First-principles data

optB88-vdW run on W₂Nb₂SeTe₇ [Pm] finished: unit cell volume = 319.7 Å³, number of atoms in the cell = 12
PBE run on ZrSeS [Imma] finished: volume of the conventional unit cell (24 atoms) = 607.7 Å³
r²SCAN run on Dy₅Pd₂Cd [I4/mcm] finished: conventional cell volume = 816.3 Å³, number of formula units Z = 4
r²SCAN run on SrY₂ZnO₅ [Pnma] finished: volume of the unit cell (36 atoms) = 517.0 Å³, volume per atom = 14.36 Å³
PBEsol run on HfSi₃C₂Ge₂ [P-4m2] finished: cell volume V (Z = 1) = 119.6 Å³, volume per atom = 14.95 Å³
PET-OMat-S+D3(BJ) (machine-learned potential) run on Zn₆P₃Br₂Cl [P31m] finished: unit cell volume (12 atoms) = 276.6 Å³, volume per atom = 23.05 Å³
LDA run on Ge₂Ga₂O₅ [P-3m1] finished: cell volume (Z = 1) = 102.0 Å³
HSE06+D3(BJ) run on Nb₂CdCl₆ [C2/m] finished: conventional cell volume = 369.6 Å³, number of formula units Z = 2
HSE06 run on NaAgGa₂O₄ [Pc] finished: conventional cell volume (Z = 2) = 216.6 Å³
LAK run on zinc-blende CdTe finished: unit cell volume = 299.8 Å³, number of atoms in the cell = 8
r²SCAN run on Li2CaAg3 [P-3m1] finished: cell volume = 117.9 Å³, number of formula units Z = 1
optPBE-vdW run on LaCN₂Cl [P2₁/m] finished: volume of the unit cell (Z = 2) = 163.1 Å³, volume per atom = 16.31 Å³